Computed values

CsLi6BiO6 (R-3m); r2SCAN meta-GGA; m* of holes parallel to the (001) plane: 1.7 m0; c-axis hole mass m_h,c: 1.9 m0
Rb3NaTi2Cl9 (Cm); r²SCAN+U+rVV10; effective hole mass parallel to b: 1.3 m0; effective mass of holes at an angle of 2° to [101]: 28 m0
MgGaBr3 (Pnma); r²SCAN+rVV10; effective hole mass parallel to a: 0.92 m0; effective hole mass parallel to b: 1.5 m0; c-axis hole mass m_h,c: 4.7 m0
beta-VO(PO4) (Pnma); r2SCAN meta-GGA; effective hole mass parallel to b: 1.6 m0; c-axis hole mass m_h,c: 5.8 m0; effective hole mass parallel to a: 6.5 m0